First-principles data

compound	space group	theory	450 nm reflectance [%]	550 nm reflectance [%]	633 nm reflectance [%]	650 nm reflectance [%]
NiRh3Zn4	P4/mmm	r²SCAN	51	52	55	55
YbHgSn	P63mc	r²SCAN	66	62	52	51